Q: What does DFT-HSE06 give for La$_6$BiSbO$_6$ (space group Cm)?
A: The ⟨d⟩ from the Bi site to its 4 NNs is 3.413 Å.